First-principles data

Q: What does r²SCAN with HSE06 band edges give for Te vacancy in Bi2TeO6 (space group P21/c) (in equilibrium with the phases into which the crystal would decompose)?
A: The defect formation energy at the valence band maximum (q = +1) is 2.90 eV, the defect formation energy at the valence band maximum (q = -1) is 6.77 eV, the defect formation energy at the valence band maximum (q = -2) is 8.51 eV and the defect formation energy at the valence band maximum (q = -3) is 10.66 eV.

Task: estimate the r2SCAN meta-GGA result for monoclinic KAmN4H8 (space group C2/c).
Answer: net magnetization 0.43 T

Q: What does BEEF-vdW give for monoclinic SnGeS3 (space group P2_1/c)?
A: The E_form is -0.42 eV atom⁻¹.

Q: What does r²SCAN+SOC give for WFeCo2 (space group P4/mmm)?
A: The Fe orbital moment for magnetization along the c axis is 0.070 μB and the Co orbital moment for magnetization along the c axis is 0.002 μB.

Task: estimate the r²SCAN+SOC result for tetragonal Tl2TeAt4 (space group I4/mmm).
Answer: VB spin splitting 0.00 meV, valence-band spin-splitting coefficient α 0.00 eV Å, magnitude of the conduction-band spin splitting 0.00 meV and spin-splitting coefficient α for conduction electrons 0.00 eV Å

Q: What does r2SCAN meta-GGA give for tetragonal AlCsTe2 (space group I4/mcm)?
A: The hole conductivity effective mass (directional harmonic mean) is 0.615 mₑ.

Q: What does DFT (PBEsol) give for monoclinic Cd2SSe (space group C2/m) (remark: doubtful: it relaxed to a cell whose proportions differ from the given one's by over 8%)?
A: The energy relative to the I41/amd ordering is -0.358 meV atom⁻¹.

Task: estimate the r2SCAN meta-GGA result for MoNi3Pd3 (space group P63/m).
Answer: product of resistivity and electron mean free path along the least favourable axis 25.4 ×10⁻¹⁶ Ω m²